Calculated properties

formula	space group	system	theory	remark	result	experiment
ordered Sr₀.₅Ca₀.₅Br	R3̄m	+3% uniaxial deformation along [11̄00]	PBEsol	-	DOS near E_F (about ±0.2 eV) 0.619 states/eV per atom; average band velocity magnitude at E_F 3.349 10⁵ m/s; E(ε) − E(0) 1.734 meV/atom; applied uniaxial stress (σ > 0 for tension) 0.469 GPa	-
Al₃LaNi₂	Cmcm	-	r²SCAN	-	intrinsic resistivity at 300 K 23.0 μΩ·cm	-
B₂Na₄O₅	C2/c	-	HSE06	-	computed band gap 5.67 eV	-
Co₀.₅Cr₁.₅B	I4/mcm	random solid solution	r²SCAN	-	mean abs. μ_spin in Cr spheres 1.05 μB; mean abs. μ_spin in Co spheres 1.09 μB	-
BaPt₄Zn₆	P6̄m2	-	r²SCAN	-	average partial charge on barium by Bader partitioning 1.29 e; average partial charge on platinum by Bader partitioning -1.03 e; average partial charge on zinc by Bader partitioning 0.48 e	-
FePd	I41/amd	-	r²SCAN	-	DOS near E_F (about ±0.2 eV) 0.903 states/eV per atom; average band velocity magnitude at E_F 3.138 10⁵ m/s; spin polarisation near the Fermi level -72.53 %; largest on-site spin moment 3.280 μB	FePd (CuAuI type, P4/mmm): ordered moment = 2.85 μB (for Fe)
Ni10PbSiAs2	I4/mmm	-	vdW-DF	-	DOS near E_F (about ±0.4 eV) 0.568 states/eV per atom	-
ClS₃Sn₂Y	Cm	-	r2SCAN+rVV10	-	bulk modulus B_0 35 GPa	-
CrIrO₆Y	P3̄1c	calculated at 600 K	r2SCAN+U	-	lattice contribution to the thermal conductivity 3.8 W/(m K); lattice thermal conductivity without isotope scattering 3.8 W/(m K); lattice thermal conductivity of a polycrystal with 100 nm grains 3.0 W/(m K); lattice contribution to the thermal diffusivity 1.2 mm²/s; C_V/V 3.18 MJ/(m³ K); heat-capacity-weighted relative anharmonic linewidth (% of phonon frequency) 2.6	-
Ca5(BO3)3F	Cm	-	r²SCAN	-	stiffness coefficient c44 17.7 GPa; stiffness coefficient c55 38.7 GPa; stiffness coefficient c66 52.0 GPa; stiffness coefficient c15 2.8 GPa; stiffness coefficient c25 -2.0 GPa; stiffness coefficient c35 4.1 GPa	-
ordered Rb₀.₅Li₀.₅Br	Immm	+1.5% uniaxial deformation along [100]	r2SCAN+SOC	-	E(ε) − E(0) 0.509 meV/atom; applied uniaxial stress (σ > 0 for tension) 0.344 GPa	-
Cu (111) [Fm3̄m]/ZnTiO₃ (0001) [R3̄]	-	-	r2SCAN+rVV10 with HSE06 band edges	this method failed a lab check: a barrier's change between two metals on one substrate	electron barrier height 1.62 eV; hole barrier height 3.14 eV	-
(015)-oriented SSbSc₃ surface	Pnma	-	r2SCAN+rVV10	-	E_surf 1.33 J/m^2	-
C₂₄H₄₀N₂O₁₂	P1̄	-	r²SCAN	-	band gap E_g neglecting spin-orbit coupling (r2SCAN) 2.38 eV	-
Ba₆SSe₃Te₂	C2/m	-	r2SCAN and r2SCAN+rVV10	-	static dielectric constant κ 12.7	-
(0001)-oriented LaO₆PdSb surface	P3̄1c	top layer half a plane of La, then 3 O, from the bulk band edges	r²SCAN	-	surface IP 4.58 eV	-